DFT results

When HfTiSe3S (C2) is calculated with rVV10, the unit-cell volume is 564.6 Å³ and the number of formula units Z is 4.

We ran HSE06 on VRuGe (P-6m2, no. 187) and found that its unit-cell volume (Z = 1) is 41.17 Å³.

We ran r²SCAN+rVV10 on LaLuBiO2 (C2/m, no. 12) and found that its unit-cell volume is 418.4 Å³, its number of atoms in the cell is 20 and its volume per atom is 20.92 Å³.

When fergusonite LuNbO4 (C2/c) is calculated with r2SCAN, the unit-cell volume (24 atoms) is 286.1 Å³.

When Cs4NbInP4 (I222) is calculated with HSE06, the unit-cell volume (20 atoms) is 727.4 Å³.

When In3BP4 (P-4m2, no. 115) is calculated with TM, the unit-cell volume (Z = 1) is 170.7 Å³.

When KV4O10 (Cmcm) is calculated with r²SCAN+U, the unit-cell volume is 796.8 Å³ and the number of atoms in the cell is 60.

We ran r2SCAN on Li4NiSn (P6/mmm, no. 191) and found that its unit-cell volume is 90.48 Å³, its number of atoms in the cell is 6 and its volume per atom is 15.08 Å³.

We ran r2SCAN on CsZnSbBrCl5 (P1, no. 1) and found that its unit-cell volume is 309.9 Å³ and its number of atoms in the cell is 9.

We ran PBEsol on Ag4IrNiAl6 (P4mm, no. 99) and found that its unit-cell volume (Z = 1) is 179.1 Å³.

When SnPbGe3Si3 (Pm, no. 6) is calculated with MACE-MPA-0 (machine-learned potential), the unit-cell volume is 201.4 Å³ and the number of atoms in the cell is 8.

We ran PET-OMat-S (machine-learned potential) on HfVGa4 (Pmmm, no. 47) and found that its unit-cell volume (6 atoms) is 99.52 Å³.

We ran r²SCAN+rVV10 on RbErS2 (R-3m) and found that its unit-cell volume (hexagonal axes, Z = 3) is 315.7 Å³.

When Ga4Sb3P (P-43m, no. 215) is calculated with r2SCAN, the unit-cell volume is 212.2 Å³ and the number of atoms in the cell is 8.

When TlNbO4 (P2/c, no. 13) is calculated with r2SCAN, the unit-cell volume is 154.0 Å³, the number of atoms in the cell is 12 and the volume per atom is 12.83 Å³.

We ran r2SCAN on BAl2InN3P (Amm2) and found that its unit-cell volume (16 atoms) is 196.5 Å³.

We ran PBEsol on CdHg4S5 (P3m1, no. 156) and found that its unit-cell volume is 508.0 Å³ and its number of formula units Z is 2.

We ran PET-OMat-S (machine-learned potential) on dhcp Al and found that its unit-cell volume (4 atoms) is 65.78 Å³.

We ran r2SCAN on PdAg8Ge7Si8P24 (Cm, no. 8) and found that its unit-cell volume is 1919 Å³ and its number of formula units Z is 2.

When Ru2CoCu (P-6m2, no. 187) is calculated with PET-OMat-S (machine-learned potential), the unit-cell volume is 50.82 Å³ and the number of atoms in the cell is 4.

We ran r²SCAN+SOC on AuAlSnS4 (I-4, no. 82) and found that its unit-cell volume (14 atoms) is 329.3 Å³.

We ran r2SCAN on LiNbRu2 (Fm-3m, no. 225) and found that its unit-cell volume is 224.2 Å³, its number of formula units Z is 4 and its volume per atom is 14.01 Å³.

When InGaNAs (P3m1, no. 156) is calculated with SevenNet-0 (machine-learned potential), the unit-cell volume (4 atoms) is 79.83 Å³.

We ran PBEsol on V3P2Se3 (P-62m) and found that its unit-cell volume is 125.6 Å³ and its number of formula units Z is 1.